First-principles data

K2WO4 (potassium orthotungstate) (Fd-3m, No. 227)
functional: r²SCAN
total magnetic moment per atom: 0.0 μ_B/atom

Li8Ca3MgF16 (P4/nmm, No. 129)
functional: r²SCAN
volumetric lattice heat capacity C_V/V at 298 K from r2SCAN harmonic phonons: 3.34 MJ/(m³·K)

CSi7 (P3m1)
functional: PET-OMAD-S (machine-learned potential)
incompressibility: 99 GPa

PbSbF9 (C2/c, No. 15)
functional: optB86b-vdW
mass density: 5.22 g cm⁻³

Sc2Mn3Ru (P6_3/mmc, No. 194)
functional: r²SCAN
remark: the magnetic order is undecided
largest atom-resolved magnetic moment: 3.27 μB
saturation magnetisation μ_0M_s: 0.00 T
unsigned degree of spin polarisation at E_F: 0.0 %
energy advantage of parallel spin alignment over the best alternative arrangement: -226.4 meV per magnetic atom

Tl2LaBr5 (Cmcm, No. 63)
functional: r2SCAN+rVV10
formation energy: -1.6 eV atom⁻¹

ordered In0.5Al0.5N (Pmc2_1, No. 26)
functional: GGA-PBE
a-axis lattice constant: 3.321 Å
lattice constant b: 5.812 Å
cell parameter along the c axis: 5.421 Å
mass density: 5.391 g cm⁻³
average nearest-neighbor distance ⟨d_NN⟩: 1.973 Å
minimum interatomic distance: 1.899 Å

IF5 (I4), (100) surface, against: CdTe
functional: HSE06, with the vacuum from r2SCAN+rVV10
surface HSE06 ionization potential: 10.98 eV
surface EA (HSE06): 4.47 eV

FeVMoO7 (R3, No. 146)
functional: PBE+U
mass density: 2.77 g cm⁻³

TlIF6 (R-3), (11-20) surface, atoms: as cut, against: CdTe
functional: HSE06, with the vacuum from r2SCAN+rVV10
surface HSE06 ionization potential: 8.43 eV
surface EA (HSE06): 3.87 eV

BaPt3 (I4_1/amd, No. 141)
functional: r²SCAN
calculated VBM–CBM gap: 0.0 eV

NbW3S5Se3 (Cm), sheet, 1 layer
functional: PBE+D3(BJ)
energy of cleavage: 0.6 J/m^2

ordered Sc0.5In0.5N (P4/mmm, No. 123), +3.6% shear strain between [001] and [110]
functional: LDA
calculated VBM–CBM gap: 0.5 eV

2H-zinc monosulfide, -3% biaxial strain in the (0001) plane, other dimensions held
functional: GGA-PBEsol
calculated VBM–CBM gap: 2.3 eV
experiment: unstrained ZnS (2H, P63mc): band gap 3.91 eV (2 K, gap at Gamma)

Ni3Sn-type ZrNi3
functional: r²SCAN
formation energy: -0.4 eV atom⁻¹

LaCo2Ge2 (I4/mmm), double counting: fixed, kelvin: 600
functional: PBEsol+DMFT at 600 K with a fixed double counting, paramagnetic
paramagnetic DMFT band gap: 0.0 eV
DMFT mass enhancement: 1.7
Sommerfeld parameter γ per f.u. in dynamical mean-field theory (DMFT): 28.9 mJ/(mol K²)
maximum single-axis long-lived local moment of the paramagnetic phase from DMFT: 0.4 μB
max. local √⟨m_z²⟩ (DMFT): 1.46 μB